| Formula | Symmetry | Method | Result |
|---|---|---|---|
| Ti₃Ta₃Sb₂ | R32, no. 155 | r2SCAN | states at Fermi level with spin-orbit coupling 1.13 per eV per atom |
| Ba₂AgAu | Pmc2₁, no. 26 | r2SCAN | states at Fermi level with spin-orbit coupling 0.62 per eV per atom |
| BaIr2BAs | I4mm | r2SCAN | states at Fermi level with spin-orbit coupling 0.27 per eV per atom |
| Ir3Si4 | Pnma | r2SCAN | states at Fermi level with spin-orbit coupling 0.11 per eV per atom; cohesive energy with spin-orbit coupling 6.08 eV/atom |
| Mg6Pt5Ga | Immm | r2SCAN | states at Fermi level with spin-orbit coupling 0.27 per eV per atom |
| Zr₁₀FeSb₅ | I422, no. 97 | r2SCAN | states at Fermi level with spin-orbit coupling 0.67 per eV per atom |
| Ag2SbSe2S | Cmc21 | r²SCAN+rVV10 | states at Fermi level with spin-orbit coupling 0.75 per eV per atom |
| ScHfAs₂ | I4₁/amd, no. 141 | r2SCAN | states at Fermi level with spin-orbit coupling 0.38 per eV per atom |